Computed values

compound; symmetry; system; functional; remark; result
Sr7Mn4O12; P21/c; (010) surface, ending in O over O, SrMn and O; r2SCAN+U; -; moment within spheres of topmost atoms (Mn) 3.51 μB
VAlSbO6; #102; (100)-oriented surface, 3 O termination above AlVSb; r2SCAN+U; -; moment within spheres of topmost atoms (V) 0.74 μB
Fe7W6; #166; (01-12)-oriented surface, a half-occupied layer of Fe termination above W, Fe and W2Fe2; DFT (r2SCAN); -; moment within spheres of topmost atoms (Fe) 3.04 μB
ThCr2Si2-type Co2SrP2; #139; (101)-oriented surface, P termination above Co; DFT (r2SCAN); -; moment within spheres of topmost atoms (Co) 1.02 μB
chalcocyanite (copper sulfate); -; (010)-oriented surface, a half-occupied layer of O termination above a half-occupied layer of SO2, a half-occupied layer of O and Cu; DFT (r2SCAN); -; moment within spheres of topmost atoms (Cu) 0.63 μB
CrB-type YCo; Cmcm; (001) surface, ending in YCo over YCo; DFT (r2SCAN); -; moment within spheres of topmost atoms (Co) 1.57 μB
C16H14FeN6S4; P-1; (10-1) surface, ending in S over S (out of CS), C (out of CS), H, C and H3N; r2SCAN+rVV10; -; moment within spheres of topmost atoms (Fe) 3.28 μB
VMgY2O6; #14; (111)-oriented surface, 3 O termination above O; r2SCAN+U; -; moment within spheres of topmost atoms (V) 0.73 μB
Yb2PbS4; #62; (102)-oriented surface, Pb2S termination above S; r2SCAN+rVV10; -; moment within spheres of topmost atoms (Yb) 0.65 μB
DyFe4Al8; I4/mmm; (110) surface, ending in half a plane of Fe over 2 Al; DFT (r2SCAN); 4f moments left out; moment within spheres of topmost atoms (Fe) 2.76 μB
FeNaK2O3; #67; (101)-oriented surface, KFe termination above 2 O; r2SCAN+U; -; moment within spheres of topmost atoms (Fe) 3.51 μB
WMnO3; #148; (0001)-oriented surface, Mn termination above 3 O; r2SCAN+U; -; "moment within spheres of topmost atoms (Mn) 3.85 μB; moment within spheres of topmost atoms (W) 0.90 μB"
AgRuO3; R-3; (10-14) surface, ending in Ag over RuO; DFT (r2SCAN); -; moment within spheres of topmost atoms (Ru) 0.29 μB
MoAgF6; #2; (1-11)-oriented surface, F termination above 2 F; r2SCAN+U; -; moment within spheres of topmost atoms (Mo) 0.51 μB
MgZnCoF6; P-31c; (11-20) surface, ending in 3 F over MgZnCo; r2SCAN+U; -; moment within spheres of topmost atoms (Co) 2.58 μB
Mo2MnF12; #2; (001)-oriented surface, F termination above F and F; r2SCAN+U+rVV10; -; "moment within spheres of topmost atoms (Mo) 0.50 μB; moment within spheres of topmost atoms (Mn) 4.22 μB"